Calculated properties

| Compound | Symmetry | experiment | Method | Result |
|---|---|---|---|---|
| Cs2TeF6 | P-3m1 | - | r²SCAN | energy above hull 36 meV/atom; cohesive energy 3.62 eV/atom; density 4.64 g/cm³; formation energy with spin-orbit coupling -2.617 eV/atom |
| BaIn2(P2O7)2 | C2/c | - | r²SCAN | energy above hull 0.0 meV/atom; cohesive energy 5.35 eV/atom; density 4.21 g/cm³ |
| Ag2TiO3 | C2/c | - | r²SCAN | energy above hull 9 meV/atom; cohesive energy 4.89 eV/atom; density 6.48 g/cm³ |
| β-arsenic telluride | - | As2Te3 (C2/m): cohesive energy = 2.64 eV per atom (heats of formation); As2Te3 (monoclinic, C2/m): density = 6.25 g/cm³, formation enthalpy = -37.7 kJ/mol (298.15 K) | r2SCAN+rVV10 | energy above hull 17 meV/atom; cohesive energy 2.72 eV/atom; density 6.24 g/cm³; formation energy with spin-orbit coupling 0.013 eV/atom |
| BaRhF5 | P212121 | - | r²SCAN | energy above hull 0.0 meV/atom; cohesive energy 4.61 eV/atom; density 5.61 g/cm³ |
| C9H10N2 | P21 | - | r2SCAN+rVV10 | energy above hull 170 meV/atom; cohesive energy 4.90 eV/atom; density 1.31 g/cm³ |
| CsLu3Cu2Te6 (cesium lutetium copper telluride) | C2/m | - | r2SCAN+rVV10 | energy above hull 0.0 meV/atom; cohesive energy 4.36 eV/atom; density 6.96 g/cm³; formation energy with spin-orbit coupling -1.194 eV/atom |
| Ba2CaCrN4 (barium calcium chromium nitride) | Pmmn | - | r²SCAN | energy above hull 96 meV/atom; cohesive energy 4.60 eV/atom; density 4.89 g/cm³ |